* LuNiRu (No. 74), (0 1 1) slab: the study of a molecule's splitting in DFT (r2SCAN, on a path from the gas that only a learned potential relaxed) (remark: on (011)) activation barrier E_a for dissociative adsorption of H2S(g) calculated with the r2SCAN functional 0.00 eV